Simulation summary

[r2SCAN+rVV10] PdK2SiTe4 (space group I4/mcm): total magnetic moment per formula unit = 0.00 μB
[r²SCAN] SiAs2O5 (space group I-4): magnetic moment = 0.00 μB/formula unit
[r²SCAN] Ruddlesden–Popper Ru3Sr4O10 (space group Cmce) (remark: the magnetic order is undecided): total spin moment = 6.00 μB per formula unit
[PBE+U] NiCrCdO4 (space group Cmcm): magnetic moment = 0.00 μB/formula unit
[r²SCAN] BaSb2O4 (space group P-1): magnetic moment = 0.00 μB/formula unit
[r2SCAN+rVV10] Cd3Ti2 (space group P-3m1): total magnetic moment = 0.00 μB per formula unit
[r2SCAN+rVV10] Sn3CuAs5 (space group P1): total spin moment = 0.00 μB/formula unit
[r²SCAN] SrCu2(SeO3)2Cl2 (space group P21): magnetic moment per formula unit = 0.00 μB
[r²SCAN] Ba3Sb2P4 (space group Cc): total magnetic moment = 0.00 μB per formula unit
[r²SCAN] MnSi2 (space group Cmce): magnetic moment = 0.0 μB/formula unit
[r2SCAN+U] orthorhombic VCuLiO4: net magnetic moment = 0.00 μB per formula unit
[BEEF-vdW] MnOsCo6Ga4 (space group I4/mmm) (remark: another spin order may be lower): magnetic moment per formula unit = 1.85 μB